Computed values

- ScTc₂O₈Cl (#164): DFT (r2SCAN) me* 1.20 m0
- K3NaS4O10 (Pm): DFT-PBEsol me* 2.63 m0
- wurtzite BP (#186), under +4.5% shear between [11̄00] and [112̄0]: DFT-PBEsol me* 0.32 m0; vs expt.: unstrained BP (zincblende, F-43m): electron mass 0.67 m_e (300 K)
- Cs₂LaBiSe₄ (#10): DFT-PBEsol me* 0.31 m0
- LiTaTe₃O₁₂ (#1): DFT (r2SCAN) me* 0.79 m0
- NaCu₂VSe₄ (#111): BLYP me* 3.00 m0
- ZnAl₂TiO₆ (#146): DFT (r2SCAN) (remark: doubtful) me* 3.26 m0
- SrGaTaO₅ (#15), -0.75% axial strain in the [010] direction: DFT (r2SCAN) me* 0.74 m0
- CdMg₃Te₄ (#25): hybrid DFT (HSE06) me* 0.17 m0
- ScInTa₂O₈ (#3): DFT-PBEsol me* 1.36 m0
- KScP₂S₆ (#43): r2SCAN+rVV10 me* 5.80 m0
- AgScPuS₄ (#74): DFT (r2SCAN) me* 31.00 m0
- C₁₆H₁₈O₆ (#2): r2SCAN+rVV10 me* 4.60 m0
- K₂GeAs₂ (#72): r2SCAN+rVV10 me* 1.20 m0
- CsTlAgBr₆ (#5): r2SCAN+rVV10 me* 15.00 m0
- C₃H₁₂TlN (#160), at a pressure of 3 GPa: PBEsol+D3(BJ)+SOC (remark: doubtful) me* 2.44 m0
- Pd₂RuF₈ (#12): DFT (r2SCAN) me* 34.00 m0
- Cs₂CdPdF₆ (#139): DFT (r2SCAN) me* 3.00 m0
- Na₃Bi₂PuTe₆ (#12): r2SCAN+rVV10 me* 14.00 m0
- Cu₂GaAlSe₄ (#82): DFT (r2SCAN) me* 0.14 m0
- BaRuSbO₆ (#149): DFT (r2SCAN) me* 2.80 m0
- spinel Li₂ZnMn₃O₈: r2SCAN+U me* 1.40 m0
- In₂Al₅P₃As₄ (#160): r2SCAN+D3(BJ) me* 0.34 m0
- BiInF6 (R-3): GAM (remark: doubtful: it relaxed to a cell whose proportions differ from the given one's by over 8%) me* 0.70 m0